Simulation summary

With r2SCAN with HSE06 band edges, we obtain for As on N's site in Mg2AsN3 (space group Cmc21) (site 8b at 0.15 0.19 0.41) (remark: further charges may be stable) a number of unpaired electrons (q = +4) of 0.00, a number of unpaired electrons (q = +3) of 1, a number of unpaired electrons (q = +1) of 1, a number of unpaired electrons (q = 0) of 0.00 and a number of unpaired electrons (q = -2) of 0.00.

Calculations on a v_O center in KBePO₄ (potassium beryllium phosphate) (space group No. 33) (4a site at (0.01, 0.59, 0.01)) with r2SCAN with HSE06 band edges (remark: further charges may be stable; From another starting structure this defect rearranged the whole cell, so a lower form exists, its energies are upper limits, and its levels may be wrong) yield a number of unpaired electrons (q = +2) of 0.00, a number of unpaired electrons (q = +1) of 1 and a number of unpaired electrons (q = 0) of 0.00.

Calculations on a v_Rb center in RbSmO₂ (space group No. 166) with r2SCAN with HSE06 band edges (remark: further charges may be stable) yield a number of unpaired electrons (q = 0) of 1 and a number of unpaired electrons (q = -1) of 0.00.

With r2SCAN with HSE06 band edges, we obtain for C vacancy in CaC2O4 (space group Pmna) (site 4h at 0 0.43 0.93) a number of unpaired electrons (q = +1) of 1, a number of unpaired electrons (q = 0) of 0.00 and a number of unpaired electrons (q = -1) of 1.

Calculations on Mg on Ga's site in GaAl2N3 (space group Cc) with r2SCAN with HSE06 band edges (remark: further charges may be stable) yield a number of unpaired electrons (q = 0) of 1 and a number of unpaired electrons (q = -1) of 0.00.

With r2SCAN with HSE06 band edges, we obtain for a Fe_Cu center in YCuSe₂ (space group No. 10) a number of unpaired electrons (q = +2) of 5, a number of unpaired electrons (q = +1) of 4 and a number of unpaired electrons (q = 0) of 3.

Calculations on an As_S center in gudmundite (FeSbS) with r2SCAN with HSE06 band edges yield a number of unpaired electrons (q = 0) of 1 and a number of unpaired electrons (q = -1) of 0.00.

Calculations on O on P's site in IrP2 (space group P21/c) (site 4e at 0.34 0.62 0.13) with r2SCAN with HSE06 band edges (remark: further charges may be stable) yield a number of unpaired electrons (q = +1) of 0.00 and a number of unpaired electrons (q = 0) of 1.